First-principles data

With PBEsol, we obtain for Mo$_2$AlCuO$_8$ (space group P2) a volume of the conventional unit cell of 122.6 Å³ and a number of atoms in the cell of 12. With r²SCAN+rVV10, we obtain for Cs2LiI3 (space group Cmcm) a volume of the conventional unit cell (24 atoms) of 1044 Å³. With r2SCAN, we obtain for AuZn3 (space group I4/mmm) a volume of the conventional unit cell of 118.5 Å³, a number of atoms in the cell of 8 and a volume per atom of 14.81 Å³. Calculations on ordered SrNi$_2$Si$_{0.5}$Ge$_{1.5}$ (space group Amm2) with r²SCAN+rVV10 yield a volume of the conventional unit cell (20 atoms) of 345.5 Å³. With PBE, we obtain for GaIn$_2$YN$_4$ (space group Cm) a volume of the conventional unit cell (Z = 2) of 248.5 Å³. With PBEsol, we obtain for AlSb (space group F-43m) a volume of the conventional unit cell (Z = 4) of 234.7 Å³. Calculations on ThLaN$_2$ (space group P6$_3$/mmc) with r2SCAN yield a volume of the conventional unit cell of 143.9 Å³ and a number of atoms in the cell of 8. Calculations on WRu$_4$Sr$_8$TeO$_{24}$ (space group P2/m) with r2SCAN yield a volume of the conventional unit cell of 488.3 Å³ and a number of formula units Z of 1. With MACE-MPA-0 (machine-learned potential), we obtain for ordered Al$_{0.75}$Ga$_{0.25}$Sb (space group P3m1) a volume of the conventional unit cell (8 atoms) of 239.1 Å³. Calculations on MoAg$_2$Br$_6$ (space group R-3) with rVV10 yield a volume of the conventional unit cell (hexagonal axes) of 743.9 Å³ and a number of atoms in the cell of 27. Calculations on TiB (space group P63/mmc) with r2SCAN yield a volume of the conventional unit cell of 88.32 Å³ and a number of atoms in the cell of 8. Calculations on CuB2O4 (space group Pccn) with r2SCAN yield a volume of the conventional unit cell of 504.0 Å³ and a number of formula units Z of 8. With PBE, we obtain for Hg$_2$La (space group P6/mmm) a volume of the conventional unit cell (3 atoms) of 80.97 Å³. Calculations on xenon (Xe) (space group P6$_3$/mmc) with rev-vdW-DF2 yield a volume of the conventional unit cell (2 atoms) of 119.7 Å³. Calculations on rock-salt AgCl (space group Fm-3m) with PBEsol yield a volume of the conventional unit cell of 161.8 Å³, a number of formula units Z of 4 and a volume per atom of 20.23 Å³. Calculations on MnBaCs$_2$Br$_6$ (space group P-3m1) with r2SCAN yield a volume of the conventional unit cell (10 atoms) of 418.0 Å³. With r2SCAN, we obtain for MgCd5Te6 (space group P3m1) a volume of the conventional unit cell of 420.6 Å³ and a number of atoms in the cell of 12. Calculations on CaBaAs$_2$ (space group P-62m) with r²SCAN+rVV10 yield a volume of the conventional unit cell of 371.9 Å³, a number of formula units Z of 3 and a volume per atom of 30.99 Å³. Calculations on cubic Laves phase lanthanum dialuminide with PBEsol yield a volume of the conventional unit cell of 523.4 Å³ and a number of atoms in the cell of 24. With GFN1-xTB (tight binding), we obtain for Co$_3$NiSi$_8$ (space group Cmmm) a volume of the conventional unit cell (24 atoms) of 333.4 Å³. With PBEsol, we obtain for TlGdS$_2$ (space group R-3m) a volume of the conventional unit cell (hexagonal axes) of 306.7 Å³, a number of atoms in the cell of 12 and a volume per atom of 25.56 Å³. Calculations on CoZn$_3$Te$_5$ (space group P2$_1$) with r²SCAN+rVV10 yield a volume of the conventional unit cell of 1914 Å³ and a number of atoms in the cell of 72. Calculations on BeSbF5 (space group P-3m1) with r²SCAN+rVV10 yield a volume of the conventional unit cell (Z = 2) of 220.4 Å³ and a volume per atom of 15.74 Å³. With r2SCAN, we obtain for PdTa$_3$ (space group Pm-3n) a volume of the conventional unit cell of 137.8 Å³, a number of atoms in the cell of 8 and a volume per atom of 17.22 Å³. With r²SCANh, we obtain for NaCuSe (space group P63/mmc) a volume of the conventional unit cell (Z = 2) of 118.1 Å³. Calculations on In$_2$MgSiO$_6$ (space group R-3) with PBEsol yield a volume of the conventional unit cell (hexagonal axes, Z = 3) of 307.7 Å³. Calculations on sodium indate (NaInO$_2$) (space group R-3m) with PBEsol yield a volume of the conventional unit cell (hexagonal axes, 12 atoms) of 149.0 Å³ and a volume per atom of 12.42 Å³. Calculations on defect chalcopyrite Al$_2$CdTe$_4$ (space group I-4) with vdW-DF3-opt2 yield a volume of the conventional unit cell (14 atoms) of 452.9 Å³. Calculations on Al$_5$CoCu$_4$ (space group P4/mmm) with SevenNet-0 (machine-learned potential) (remark: doubtful: it relaxed to a cell whose proportions differ from the given one's by over 8%) yield a volume of the conventional unit cell (Z = 1) of 131.0 Å³. With rigid-ion Morse (force field), we obtain for Mg3Al2O6 (space group R3m) a volume of the conventional unit cell (hexagonal axes, Z = 3) of 345.6 Å³. Calculations on InCuNi (space group P3m1) with PBE yield a volume of the conventional unit cell (3 atoms) of 44.19 Å³. With HSE06, we obtain for VTaMo$_2$C$_2$ (space group Cm) a volume of the conventional unit cell of 147.5 Å³, a number of atoms in the cell of 12 and a volume per atom of 12.30 Å³.